Computed values

According to r2SCAN meta-GGA, AgFeLa₂N (P4/mmm, no. 123) has a largest spin moment within a sphere of 2.20 μB.
At the r2SCAN meta-GGA level, SrPtAuAl2 (P4/nmm) (remark: metallic, and in good metals electrons carry most of the heat) shows a bulk over shear modulus of 4.00, a longitudinal sound speed of 3.82 km/s, a transverse sound speed of 1.65 km/s, a mean sound speed of 1.87 km/s, a Debye temperature of 203 K and a minimum lattice thermal conductivity of 0.53 W/(m K).
According to r²SCAN+rVV10, the (110) surface of Sc₅Te₄ (I4/m, no. 87) has a surface energy of 0.50 J/m2.
According to r2SCAN meta-GGA, cubic Laves phase Al₂La (Fd3̄m, no. 227) has a highest mode slope of 8.7 cm-1/GPa, a highest mode Gruneisen parameter of 1.95, a least Gruneisen parameter of modes from 50 cm-1 of 1.0 and a bulk modulus of 70 GPa. In experiments on it, the bulk modulus is 69 GPa.